Simulation summary

We ran r2SCAN on LiLuP₄O₁₂ (space group C2/c) and found that its formation energy is -2.6 eV per atom.
We ran r2SCAN+rVV10 on BiNbSb₂Te₆ (space group P312) and found that its formation energy is -0.3 eV per atom.
We ran HSE06 on MnIr4Ge6 (space group I-42m) (remark: not the ground state) and found that its formation energy is -0.4 eV per atom.
We ran r2SCAN on Hf5O9F2 (space group P21) and found that its formation energy is -3.8 eV per atom.
We ran rMS-RPBEl on Sc2SbS (space group R-3m) (remark: doubtful: it includes the strain energy of another functional's geometry) and found that its formation energy is -1.3 eV per atom.
We ran r2SCAN on La3Pt4Ga7 (space group C2/m) and found that its formation energy is -1.0 eV per atom.
We ran r2SCAN on Sc₁₀Si₃Sb₃ (space group P6̄2m) and found that its formation energy is -0.9 eV per atom.
We ran r2SCAN on GaVSe₃ (space group Pnma) and found that its formation energy is -0.8 eV per atom.
We ran r2SCAN+rVV10 on NaMg₈Hg₂₂RuSe₃₂ (space group Cmm2) and found that its formation energy is -0.5 eV per atom.
When LiTl2Br3 (space group Pnma) is calculated with r2SCAN+rVV10, the formation energy is -1.2 eV per atom.
We ran r2SCAN+rVV10 on Ag₂CdSnTe₃S (space group Cm) and found that its formation energy is -0.3 eV per atom.
When AcMgTcO₆ (space group P312) is calculated with r2SCAN, the formation energy is -2.4 eV per atom.
We ran r2SCAN on La₂Mn₃Sn₅ (space group Ibam) and found that its formation energy is -0.4 eV per atom.
When K₂CuNbS₄ (space group Fddd) is calculated with r2SCAN0, the formation energy is -1.3 eV per atom.
When Ca₂Ga₃Ge (space group Cm) is calculated with r2SCAN, the formation energy is -0.5 eV per atom.
When HfZr₆In (space group Amm2) is calculated with r2SCAN, the formation energy is -0.1 eV per atom.
When alpha-Ta₅Si₃ (space group I4/mcm) is calculated with r2SCAN+rVV10, corrected for spin-orbit coupling, the formation energy is -0.7 eV per atom. In experiments on it, the formation enthalpy is -335 kJ/mol (298 K).
When CrCu5 (space group P4/mmm) is calculated with r2SCAN (remark: not the ground state; doubtful), the formation energy is 0.2 eV per atom.
When AgMnF4 (space group P21/c) is calculated with HSE06, the formation energy is -2.2 eV per atom.
We ran r2SCAN on Fe₈In₂Si (space group C2/m) and found that its formation energy is 0.0 eV per atom.
When ZrRhPtAu (space group Pmmm) is calculated with RPA@r2SCAN, the formation energy is -0.8 eV per atom.
We ran HSE06 on HfAu2 (space group I4/mmm) and found that its formation energy is -0.6 eV per atom.
We ran PBEsol on Sc₆In₂N (space group Fm3̄m) and found that its formation energy is -0.8 eV per atom.
When Cd(BF4)F (space group C2/c) is calculated with r2SCAN, the formation energy is -2.8 eV per atom.
When Mn₂Bi (space group P4/nmm) is calculated with HSE06 (remark: not the ground state; doubtful), the formation energy is 0.0 eV per atom.
When Ag₃SbO₄ (space group P4̄3n) is calculated with LDA (remark: doubtful: it includes the strain energy of another functional's geometry), the formation energy is -0.7 eV per atom.
We ran vdW-DF2 on V₂Ru₃Ge₂ (space group R3m) (remark: doubtful: it includes the strain energy of another functional's geometry) and found that its formation energy is -0.1 eV per atom.
We ran PBEsol on Zr₃VSi₄C₈ (space group P1) and found that its formation energy is 0.0 eV per atom.
We ran HSE06 on Hf₃Nb₂Se₉Te (space group P3m1) (remark: doubtful: it includes the strain energy of another functional's geometry) and found that its formation energy is -1.2 eV per atom.
When Sc2ZrZn2 (space group Cmcm) is calculated with r2SCAN, the formation energy is -0.3 eV per atom.
We ran r2SCAN on Ba8SrMg3Si6O24 (space group P31m) (no spin) and found that its formation energy is -3.2 eV per atom.
We ran r2SCAN on Pd₁₂AuIn₃ (space group P4/mmm) and found that its formation energy is -0.4 eV per atom.